Calculated properties

Formula; Space group; Method; Result
PrCrS3; Pm-3m; DFT (PBEsol); "conventional cell volume 93.91 Å³; number of atoms in the cell 5"
In8Al4P6Sb5As; Cm; PET-OMat-S (machine-learned potential); "unit cell volume 1368 Å³; number of atoms in the cell 48"
CdHgTeS; R3m, #160; r2SCAN+rVV10; "unit cell volume (hexagonal axes) 356.9 Å³; number of atoms in the cell 12"
BiAlK; P21/c, #14; DFT (r2SCAN); cell volume V (Z = 4) 421.1 Å³